Sr3EuHf4O12 [Pm]
functional: r²SCAN
volume of the conventional unit cell: 272.4 Å³
number of atoms in the cell: 20

WNbCu3Al3 [P4mm, no. 99]
functional: BEEF-vdW
cell volume V (Z = 1): 117.3 Å³

AuAlBr4 [R-3m, no. 166]
functional: DFT-LDA
cell volume V (hexagonal axes): 426.4 Å³
number of formula units Z: 3

LaYCu2Ga6 [Amm2]
functional: GGA-PBEsol
unit cell volume: 358.6 Å³
number of atoms in the cell: 20

Ru3Ni2Ge2Si3 [Cmmm]
functional: PBE+D3(BJ)
unit cell volume (Z = 2): 248.9 Å³

CaAcTeI3 [P2_1/m, no. 11]
functional: r²SCAN+rVV10
volume of the conventional unit cell: 475.8 Å³
number of atoms in the cell: 12
volume per atom: 39.65 Å³

Ti6PtSn [Pm-3]
functional: r²SCAN
volume of the unit cell: 134.2 Å³
number of atoms in the cell: 8

α′-Ag3In [Pm-3m]
functional: DFT-LDA
cell volume V: 68.42 Å³
number of formula units Z: 1
volume per atom: 17.11 Å³

SrPdBi2 [P4/nmm]
functional: r²SCAN+rVV10
cell volume (Z = 2): 225.4 Å³

Be4TeSe3 [P-43m, no. 215]
functional: PET-MAD-S 1.6+D3(BJ) (machine-learned potential)
unit-cell volume (8 atoms): 145.4 Å³

Ca(OH)2 [Pca2_1, no. 29]
functional: r²SCAN+rVV10
cell volume V (Z = 4): 186.6 Å³

Be7BP3 [P2221]
functional: r²SCAN
volume of the conventional unit cell (22 atoms): 245.7 Å³
volume per atom: 11.17 Å³

HfNiC2 [P4/nmm, no. 129]
functional: HSE
unit-cell volume (8 atoms): 79.89 Å³

Cs2PtGe2 [Cmcm, no. 63]
functional: r²SCAN+rVV10
conventional cell volume (20 atoms): 737.2 Å³

Pd3In [Pm-3m, no. 221]
functional: r²SCAN
conventional cell volume (4 atoms): 63.94 Å³

Ta3S4 [P-3m1, no. 164]
functional: r²SCAN
volume of the unit cell (Z = 1): 121.5 Å³
volume per atom: 17.35 Å³